First-principles data

[r2SCAN+U] MgCrF6 (P312, #149): volume of the conventional unit cell = 89.20 Å³, number of atoms in the cell = 8
[r2SCAN+D3(BJ)] Bi3InTe6 (R3m, #160): unit cell volume (hexagonal axes, Z = 3) = 1020 Å³
[rVV10] WF3 (C2/m, #12): cell volume = 195.1 Å³, number of formula units Z = 4, volume per atom = 12.19 Å³
[r2SCAN] YGa4ScN6 (C2/m, #12): unit cell volume = 257.9 Å³, number of atoms in the cell = 24
[MACE-MPA-0 (machine-learned potential)] fcc Tc: unit cell volume = 58.76 Å³, number of atoms in the cell = 4
[SevenNet-0 (machine-learned potential)] NbMnCoAl (F-43m): unit cell volume = 214.2 Å³, number of formula units Z = 4, volume per atom = 13.39 Å³
[r2SCAN] Al2RuO6 (P42/mnm, #136): unit-cell volume = 169.9 Å³, number of formula units Z = 2, volume per atom = 9.440 Å³
[r2SCAN] CaV2O6 (C2/c, #15): volume of the conventional unit cell (36 atoms) = 575.3 Å³, volume per atom = 15.98 Å³
[r2SCAN] AgNb(PO4)2 (C2/m, #12): unit cell volume (Z = 2) = 361.7 Å³
[PET-OMat-S (machine-learned potential)] CrNbVN3 (P-62m, #189): unit cell volume (Z = 2) = 120.9 Å³
[PBEsol] K2MoCl6 (Fm-3m): unit cell volume = 920.1 Å³, number of formula units Z = 4, volume per atom = 25.56 Å³
[HSEsol] CoPd5 (P-62m): unit cell volume (6 atoms) = 84.88 Å³
[SevenNet-0+D3(BJ) (machine-learned potential)] Bi2OS2 (C2/m, #12): cell volume = 432.5 Å³, number of formula units Z = 4, volume per atom = 21.62 Å³
[r2SCAN] VCoFe6Pt2Ni6 (Cm, #8) (remark: doubtful): unit cell volume (Z = 2) = 382.4 Å³
[PET-OMat-S (machine-learned potential)] Tl2WBr6 (Fm-3m, #225): cell volume = 1190 Å³, number of formula units Z = 4, volume per atom = 33.06 Å³
[r2SCAN] CrRu6Ga5 (Immm): unit-cell volume = 323.5 Å³, number of formula units Z = 2
[r2SCAN] PrCuAl3 (I4mm, #107): unit cell volume (10 atoms) = 191.0 Å³
[r2SCAN] SrRu2O8 (R-3, #148): cell volume V (hexagonal axes) = 524.0 Å³, number of formula units Z = 3, volume per atom = 15.88 Å³
[PBE+D3(BJ)] SnGeCS (R3m, #160): conventional cell volume (hexagonal axes, 12 atoms) = 237.8 Å³
[r2SCAN] Heusler Pd2MnSn: unit cell volume (Z = 4) = 261.0 Å³, volume per atom = 16.31 Å³
[PBEsol] Ti2Be3Zn (R-3m, #166): cell volume V (hexagonal axes, 18 atoms) = 210.8 Å³
[r2SCAN] CuO (Cmce, #64): unit-cell volume = 164.5 Å³, number of formula units Z = 8
[r2SCAN] ordered BaHf0.5Ti0.5O3 (P4mm, #99): unit cell volume = 138.0 Å³, number of atoms in the cell = 10
[vdW-DF2] YZr2Pt2Rh (I4mm, #107): unit-cell volume (Z = 4) = 503.6 Å³
[optB88-vdW] ZrTi2N3 (I4/mmm, #139): conventional cell volume (12 atoms) = 127.0 Å³, volume per atom = 10.58 Å³
[r2SCAN] BaCdSb (C2/m): unit cell volume = 433.0 Å³, number of atoms in the cell = 12, volume per atom = 36.08 Å³
[PET-OMat-S (machine-learned potential)] SrIrCoSi2 (I-4m2, #119): cell volume V (10 atoms) = 174.0 Å³, volume per atom = 17.40 Å³
[r2SCAN] ZrSn2 (Fddd, #70): conventional cell volume = 547.2 Å³, number of formula units Z = 8
[r2SCAN] NiPtCuAl (Pmmm, #47): conventional cell volume = 50.24 Å³, number of formula units Z = 1
[r2SCAN] CrRu3 (Pmmn): unit-cell volume = 104.2 Å³, number of formula units Z = 2
[PET-OMat-S (machine-learned potential)] YRh2B2C (I4/mmm, #139): unit-cell volume = 148.6 Å³, number of formula units Z = 2
[PBEsol] Sn3Si5 (Pm, #6): unit cell volume = 199.4 Å³, number of formula units Z = 1